First-principles data

Formula	Space group	Functional	Remark	Result
SrCo(SeO4)2	R-3	r²SCAN+U	-	unit cell volume (hexagonal axes, 36 atoms) 461.2 Å³
TaMo3S2Se4Te2	P3m1	rev-vdW-DF2	-	conventional cell volume (Z = 1) 252.4 Å³
BaKAuF6	C2	DFT (PBEsol)	doubtful: it relaxed to a cell whose proportions differ from the given one's by over 8%	unit cell volume 342.4 Å³; number of atoms in the cell 18; volume per atom 19.02 Å³
HfLu	P-6m2	WC	-	unit-cell volume (2 atoms) 48.06 Å³